First-principles data

BaAg2S2 in P-3m1; AFQMC on cohesion (against r2SCAN+rVV10); correction by AFQMC to the cohesive energy -0.27 eV per atom